Calculations on N_O in Lu2O3 (#167) (1 in 18) with r2SCAN+D4 yield a substitution energy of 5.53 eV.

With HSE06, we obtain for B_C in HgZnC4N4Se4 (#82) (1 in 8) (remark: doubtful: it relaxed to a cell whose proportions differ from the given one's by over 8%) a substitution energy of 0.81 eV.

Calculations on Bi_S in stannite Ag2CdSnS4 (1 in 16) with HSE06 (remark: doubtful: it includes the strain energy of another functional's geometry) yield a substitution energy of 2.06 eV.

Calculations on Cu_Fe in Mn3FeB4 (#6) (1 in 4) with PBEsol yield a substitution energy of 1.53 eV.